Compound & Symmetry & Method & Vibrational entropy at 50 K [J/(mol K)] & Vibrational entropy at 100 K [J/(mol K)] & Vibrational entropy at 200 K [J/(mol K)] & Vibrational entropy at 298 K [J/(mol K)] & Vibrational entropy at 600 K [J/(mol K)] & Vibrational entropy at 1000 K [J/(mol K)] & experiment \\
\hline
In2SbAs & P-4m2 & r2SCAN+rVV10 & 29.6 & 69.6 & 127.6 & 164.8 & 233.2 & 283.6 & - \\
lithium tantalate (LiTaO3) & P-1 & r²SCAN & 7.5 & 22.5 & 58.5 & 91.0 & 164.5 & 225.0 & LiTaO3 (hexagonal, R3c): standard entropy 90 J/(mol K) (298 K) \\
Mn2Al3 & P4_132 & r²SCAN & 4.5 & 27.0 & 80.5 & 122.5 & 204.5 & 267.0 & - \\
Ca2BN2F & Pnma & r²SCAN & 4.8 & 25.2 & 75.0 & 116.4 & 203.4 & 274.2 & - \\
MgIn4SnS8 & R3m & r²SCAN & 60 & 165 & 343 & 468 & 703 & 879 & - \\
MnAs2S4 & C2/m & r2SCAN+rVV10 & 26.6 & 76.3 & 163.1 & 224.7 & 341.6 & 429.8 & - \\
thallium(I) perchlorate (TlClO4) & Pnma & r²SCAN & 46.2 & 89.4 & 143.4 & 181.2 & 264.0 & 333.6 & - \\
Ti3Si & P4_2/n & r²SCAN & 4.4 & 23.6 & 67.2 & 100.8 & 166.0 & 216.0 & - \\
orthorhombic sodium perchlorate (NaClO4) & - & r²SCAN & 18.0 & 51.0 & 100.8 & 137.4 & 218.4 & 288.0 & standard entropy 142.3 J/(mol K) (298 K) \\
Ca2RuSbO6 & P2_1/c & r²SCAN & 8 & 39 & 118 & 188 & 340 & 462 & - \\
Ni3Ga7 & Im-3m & r²SCAN & 37 & 121 & 257 & 349 & 518 & 644 & - \\
BaAl4Se7 & Pc & r2SCAN+rVV10 & 72 & 168 & 316 & 420 & 618 & 768 & - \\
ThFe4P12 & Im-3 & r²SCAN & 12 & 56 & 192 & 318 & 585 & 794 & - \\
Mn3ZnC & Pm-3m & r²SCAN & 8.5 & 38.5 & 92.0 & 131.5 & 210.5 & 272.5 & - \\
Ba2Cu2AlF12 & P-1 & r²SCAN & 36 & 121 & 289 & 422 & 692 & 903 & - \\
orthorhombic potassium cadmium fluoride (KCdF3) & - & r²SCAN & 20.0 & 58.5 & 121.0 & 165.0 & 248.0 & 311.0 & - \\